Simulation summary

## Ti3SbN in Pm-3m, (100) surface, slab: large
r2SCAN results
E<sub>ad</sub> of H using r²SCAN: -1.003 eV

## Zr2S3 in C2/m, (10-1) surface
r2SCAN results
E<sub>ad</sub> of H using r²SCAN: 0.43 eV
r²SCAN adsorption energy of OH: -1.033 eV
ΔE(H*) − ΔE(OH*) computed with r2SCAN: 1.46 eV

## full-Heusler Fe<sub>2</sub>MnSi(1 1 0) slab
r2SCAN results
E<sub>ad</sub> of H using r²SCAN: -0.97 eV
E<sub>ad</sub> of S using r²SCAN: -2.86 eV
hydrogen adsorption energy minus sulfur adsorption energy with the r2SCAN meta-GGA functional: 1.90 eV

## Li<sub>3</sub>YCu<sub>8</sub>(0001) slab in R3m, No. 160, slab: large
r2SCAN results
E<sub>ad</sub> of H using r²SCAN: -0.63 eV
E<sub>ad</sub> of S using r²SCAN: -2.44 eV
hydrogen adsorption energy minus sulfur adsorption energy with the r2SCAN meta-GGA functional: 1.81 eV